DFT (r2SCAN) gives TlAg₂GaS₄ (space group I-4) a volume of the unit cell of 377.3 Å³ and a number of formula units Z of 2.
DFT (r2SCAN) predicts that SrPd4Au8 (space group I4/mmm) has a volume of the unit cell (Z = 2) of 477.9 Å³.
DFT (r2SCAN) predicts that HfW (space group P4/mmm) has a volume of the unit cell (Z = 1) of 37.05 Å³.
DFT (r2SCAN) gives Tm₂O₂(CN₂) (space group P-3m1) a volume of the unit cell of 92.33 Å³ and a number of formula units Z of 1.
r2SCAN+U gives Li4MoO5 (space group P-1) a volume of the unit cell (Z = 2) of 176.0 Å³.
DFT (PBEsol) gives NiAs-type TiS a volume of the unit cell (4 atoms) of 57.05 Å³.
DFT-LDA gives Al₂NP (space group P3m1) a volume of the unit cell (Z = 1) of 58.33 Å³.
r2SCAN+rVV10 gives KPtGa₂ (space group P-3m1) a volume of the unit cell of 212.5 Å³ and a number of formula units Z of 2.